First-principles data

hexagonal dicobalt germanide in P6_3/mmc / r²SCAN / plasma frequency 2.68 eV / √⟨v_F²⟩ 2.29 ×10⁵ m/s / bulk resistivity × electron mean free path 17.2 ×10⁻¹⁶ Ω m² / minimum plasma energy ħω_p 2.66 eV / ħω_p (max) 2.68 eV / resistivity scaling figure of merit ρλ for the best axis 15.4 ×10⁻¹⁶ Ω m²
CoSnF6 in R-3 / PET-OMat-S (machine-learned potential) (remark: without LO-TO splitting) / highest phonon wavenumber at q = 0 (without LO–TO splitting) 573 1/cm
SrZr(PO4)2 in P-3m1 / r²SCAN / Vzz(Sr) -3.78 ×10²¹ V/m² / η of the EFG at Sr 0.00 / magnitude of the Sr quadrupole coupling constant 27.9 MHz / highest Sr NQR frequency 4.65 MHz / Vzz(Zr) -5.52 ×10²¹ V/m² / η of the EFG at Zr 0.00
EuGd3S4 in Pmmm / r²SCAN / Λ at κ_cum/κL = 0.5 (r2SCAN phonon BTE, 300 K) 480.7 nm / r2SCAN BTE 4ph share of heat-carrying phonon scattering at T = 300 K 36.5 %